Simulation summary

formula  symmetry  system  theory  remark  result
Mg6Ni5  Immm  -  r2SCAN  -  interband ε2 (0.5 eV) 102; interband ε2 (0.75 eV) 51; interband ε2 (1 eV) 35; interband ε2 (1.25 eV) 26; interband ε2 (1.5 eV) 18; interband ε2 (2 eV) 9.9
tetragonal Au1 Ni1 Pd1  P4/nmm  -  r²SCAN + spin-orbit coupling  -  magnetic anisotropy constant -0.61 MJ/m³; magnetic anisotropy energy -0.17 meV per magnetic atom; spin magnetisation 0.26 T
tetragonal Ag3 Ga2 In1 Se6  I-4  -  r²SCAN + spin-orbit coupling  The undoped crystal's own electrons and holes change the coefficient by 10 μV/K or more up to 10¹⁹ per cm³ at 900 K, and the second set's often at heavier doping and lower temperature too. Those values, of which some even have their sign reversed, hang on the gap, and on giving electrons and holes the same relaxation time. r2SCAN usually makes a gap too narrow. HSE06 gives these bands a gap of 1.21 eV  undoped Seebeck coefficient (600 K) -460 μV/K; undoped Seebeck coefficient (900 K) -327 μV/K
cubic Al2 Li1 Rh1  Fm-3m  -  r2SCAN  -  mean Bader charge (Li) 0.83 e; mean Bader charge (Rh) -3.86 e; mean Bader charge (Al) 1.52 e
C11H12N4O8Zn2  P-1  -  r²SCAN+rVV10 shifted to the HSE06 gap  -  refractive index at long wavelengths 1.75; electronic permittivity 3.05; refractive index at 589 nm 1.79; birefringence at long wavelengths 0.332; birefringence at 589 nm 0.368; Abbe number 22
trigonal Cr3 O9 Sr4  P3  -  r2SCAN  -  density 5.21 g/cm³; energy above competing phases 21 meV/atom; cohesive energy 5.46 eV/atom
monoclinic Bi3 O9 Sb1 Ti1  P21  -  r²SCAN shifted to the HSE06 gap  -  refractive index at long wavelengths 2.28; electronic permittivity 5.18; refractive index at 589 nm 2.35; birefringence at long wavelengths 0.034; birefringence at 589 nm 0.039; Abbe number 25
tetragonal At1 Br8 Tl5  I-4  -  r²SCAN+rVV10  -  energy above hull 25 meV/atom; density 6.54 g/cm³; formation energy with spin-orbit coupling -0.678 eV/atom
orthorhombic Au1 Ba1 La1 Te3  Cmcm  -  HSE06  -  lattice constant a 4.572 Å; lattice constant b 15.16 Å; lattice constant c 11.80 Å; density 6.947 g/cm³; mean distance to the nearest neighbour 2.980 Å
rhombohedral Ba1 F6 Ge1  R-3m  Cr substitutional on Ge, at the allowed chemical potentials that minimize its formation energy  r²SCAN with HSE06 band edges  Its formation energy is below zero at every Fermi level, so either the crystal takes up this defect in bulk, or a competing phase that would limit it isn't listed  formation energy with Fermi level at valence band top (charge +2) -2.50 eV; formation energy with Fermi level at valence band top (charge +1) -2.19 eV; formation energy with Fermi level at valence band top (charge 0) -0.14 eV; formation energy with Fermi level at valence band top (charge -1) 4.00 eV; formation energy with Fermi level at valence band top (charge -2) 12.40 eV; formation energy with Fermi level at valence band top (charge -3) 19.83 eV
spinel CuFeCr4S8  -  -  r²SCAN+U and HSE06  -  largest shear thickness coupling k2 0.0 %; largest clamped film e31f 0.03 C/m²; largest harvesting figure 0 GPa
tetragonal Ag2 Al1 B1 S4  I-4  -  r²SCAN with HSE06 band edges  -  p type limit above valence band -0.17 eV; n type limit below conduction band 1.68 eV
orthorhombic Ba1 Cu1 O2  Cmcm  T = 600 K  r2SCAN  -  median free path (heat carriers) 2.8 nm; median speed (heat carriers) 2.6 km/s; median lifetime (heat carriers) 0.93 ps
monoclinic As1 Cs3 S11 Ta2  P21/c  -  r²SCAN+rVV10  -  mean electron mass 4.50 electron masses
tetragonal Pt1 Sn4  P4/nbm  -  r2SCAN  -  interband ε2 (0.5 eV) 108; interband ε2 (0.75 eV) 73; interband ε2 (1 eV) 46; interband ε2 (1.25 eV) 47; interband ε2 (1.5 eV) 46; interband ε2 (2 eV) 31
BaGe on 4H-SiC(0001)  -  -  r2SCAN  -  interface energy 1.92 J/m²